| formula | symmetry | system | method | tensile surface stress averaged over directions [N/m] |
|---|---|---|---|---|
| (001)-oriented Bi₂Ba₃O₇ surface | I4/mmm | terminated by O over Ba | r²SCAN | 1.0 |
| YbNi2Ge2 | I4/mmm | (101) surface, ending in half a plane of Yb over Ni | r²SCAN | 0.5 |